| formula | symmetry | case | theory | result |
|---|---|---|---|---|
| MgHfO3 | R3c | at 300 K | DFT (r2SCAN) | median MFP of heat-carrying phonons 73 nm; median velocity of the phonons responsible for heat conduction 3.2 km/s; median phonon lifetime (heat-carrying modes) 22 ps |
| Sr₂Ag₃In₆ (101̄0) | P6̄2m, hexagonal | 14.6 Å film | DFT (r2SCAN) | E_surf 0.7 J/m² |